Computed values

At the SCAN level, CsKPdSe2 in Imm2, No. 44 shows a calculated bandgap energy of 1.15 eV.
According to GW (G₀W₀@PBE), Rb2InBiBrCl5 in P1, No. 1 has a calculated bandgap energy of 3.64 eV.
At the r2SCAN+rVV10 level, Ru(0001) in contact with OsB2(110) (remark: this method failed its lab check) shows a reversible work per unit area to separate the interface into two free surfaces of 4.65 J/m², a work of adhesion (lesser of the work of separation and twice the metal surface energy) of 4.65 J/m² and a contact angle of 64 degrees.
According to HSE06+SOC, an AlxGa1−xN (x = 0.9375)/AlN heterostructure grown on AlN(0001) (remark: this method failed a lab check: barrier for holes) has a valence band discontinuity ΔEv (positive if higher in Al0.9375Ga0.0625N) of 0.0115 eV.